Computed values

Sc5Zn3 [P4/mmm]
functional: r2SCAN meta-GGA
energy above hull (E_hull): 35 meV atom⁻¹
cohesion energy: 3.36 eV/atom
Fermi-level density of states: 0.68 per eV per atom
bare Sommerfeld coefficient: 12.88 mJ/(mol K²)
density: 4.32 g/cc

HfTiIr [Imma]
functional: r2SCAN meta-GGA
energy above hull (E_hull): 0.0 meV atom⁻¹
cohesion energy: 6.90 eV/atom
Fermi-level density of states: 0.67 per eV per atom
bare Sommerfeld coefficient: 4.77 mJ/(mol K²)
density: 13.5 g/cc
ΔHf (incl. SOC): -0.851 eV/atom

CaLa2Ir9 [R-3m]
functional: r2SCAN meta-GGA
energy above hull (E_hull): 45 meV atom⁻¹
cohesion energy: 6.65 eV/atom
Fermi-level density of states: 0.75 per eV per atom
bare Sommerfeld coefficient: 21.4 mJ/(mol K²)
density: 15.48 g/cc
ΔHf (incl. SOC): -0.488 eV/atom

Ca2RhAu3Ge4 [P-4m2]
functional: r2SCAN meta-GGA
energy above hull (E_hull): 93 meV atom⁻¹
cohesion energy: 4.04 eV/atom
Fermi-level density of states: 0.51 per eV per atom
bare Sommerfeld coefficient: 12.1 mJ/(mol K²)
density: 8.94 g/cc
ΔHf (incl. SOC): -0.521 eV/atom

Sc4Ir2PtZn [R-3m]
functional: r2SCAN meta-GGA
energy above hull (E_hull): 12 meV atom⁻¹
cohesion energy: 5.69 eV/atom
Fermi-level density of states: 0.39 per eV per atom
bare Sommerfeld coefficient: 7.44 mJ/(mol K²)
density: 9.95 g/cc
ΔHf (incl. SOC): -0.991 eV/atom

Ba5Cu2In [I4/mcm]
functional: r2SCAN meta-GGA
energy above hull (E_hull): 58 meV atom⁻¹
cohesion energy: 2.68 eV/atom
Fermi-level density of states: 0.87 per eV per atom
bare Sommerfeld coefficient: 16.48 mJ/(mol K²)
density: 4.80 g/cc

Cu3CrTe2S2 [Cmm2]
functional: r2SCAN meta-GGA
energy above hull (E_hull): 116 meV atom⁻¹
cohesion energy: 3.52 eV/atom
Fermi-level density of states: 0.27 per eV per atom
bare Sommerfeld coefficient: 5.12 mJ/(mol K²)
density: 5.19 g/cc
ΔHf (incl. SOC): -0.319 eV/atom

Ti5BBi3 [P63/mcm]
functional: r2SCAN meta-GGA
energy above hull (E_hull): 65 meV atom⁻¹
cohesion energy: 4.39 eV/atom
Fermi-level density of states: 0.36 per eV per atom
bare Sommerfeld coefficient: 7.65 mJ/(mol K²)
density: 8.92 g/cc
ΔHf (incl. SOC): -0.298 eV/atom

Cs3Y2US6 [C2/m]
functional: r2SCAN+rVV10
energy above hull (E_hull): 6 meV atom⁻¹
cohesion energy: 4.99 eV/atom
Fermi-level density of states: 0.13 per eV per atom
bare Sommerfeld coefficient: 3.7 mJ/(mol K²)
density: 4.76 g/cc
ΔHf (incl. SOC): -2.024 eV/atom

V4CrIr [Cmmm]
functional: r2SCAN meta-GGA
energy above hull (E_hull): 52 meV atom⁻¹
cohesion energy: 5.22 eV/atom
Fermi-level density of states: 0.51 per eV per atom
bare Sommerfeld coefficient: 7.20 mJ/(mol K²)
density: 9.51 g/cc
ΔHf (incl. SOC): -0.338 eV/atom

Sc8Si3AsTe4 [R-3m]
functional: r2SCAN meta-GGA
energy above hull (E_hull): 25 meV atom⁻¹
cohesion energy: 4.84 eV/atom
Fermi-level density of states: 0.21 per eV per atom
bare Sommerfeld coefficient: 8.0 mJ/(mol K²)
density: 4.63 g/cc
ΔHf (incl. SOC): -1.196 eV/atom

Mg2CrB6 [Pbam]
functional: r2SCAN meta-GGA
energy above hull (E_hull): 0.0 meV atom⁻¹
cohesion energy: 5.15 eV/atom
Fermi-level density of states: 0.08 per eV per atom
bare Sommerfeld coefficient: 1.80 mJ/(mol K²)
density: 3.32 g/cc

Sc8FeGa2 [C2/m]
functional: r2SCAN meta-GGA
energy above hull (E_hull): 66 meV atom⁻¹
cohesion energy: 4.12 eV/atom
Fermi-level density of states: 0.64 per eV per atom
bare Sommerfeld coefficient: 16.6 mJ/(mol K²)
density: 4.05 g/cc

Y2NiP [Amm2]
functional: r2SCAN meta-GGA
energy above hull (E_hull): 67 meV atom⁻¹
cohesion energy: 5.13 eV/atom
Fermi-level density of states: 0.63 per eV per atom
bare Sommerfeld coefficient: 5.92 mJ/(mol K²)
density: 5.47 g/cc

Sc3IrPd2 [P4/mmm]
functional: r2SCAN meta-GGA
energy above hull (E_hull): 13 meV atom⁻¹
cohesion energy: 5.55 eV/atom
Fermi-level density of states: 0.52 per eV per atom
bare Sommerfeld coefficient: 7.44 mJ/(mol K²)
density: 8.59 g/cc
ΔHf (incl. SOC): -0.975 eV/atom

Zr5Ge3P [P6_3/mcm]
functional: r2SCAN meta-GGA
energy above hull (E_hull): 0.0 meV atom⁻¹
cohesion energy: 5.89 eV/atom
Fermi-level density of states: 0.38 per eV per atom
bare Sommerfeld coefficient: 8.01 mJ/(mol K²)
density: 6.93 g/cc